Calculated properties

## PbF2 (Fm-3m), at 10 GPa
DFT-PBEsol results
lowest optical phonon at the zone centre (negative if imaginary): 167.5 cm⁻¹
mean linear thermal expansion coefficient at 300 K: 9.945 10⁻⁶/K
mean Grüneisen parameter at 300 K: 1.463
heat capacity at constant pressure at 300 K: 70.02 J/(mol K)
entropy at 298.15 K: 97.59 J/(mol K)
observed: PbF2 (fluorite, Fm-3m) at ambient pressure: Grüneisen parameter 0.8 (low-temperature limit); PbF2 (β, Fm-3m) at ambient pressure: linear thermal expansion coefficient 29 10⁻⁶/K (300 K), heat capacity 17.75 cal/(mol K) (298 K), standard entropy 114.4 J/(mol K) (298.15 K)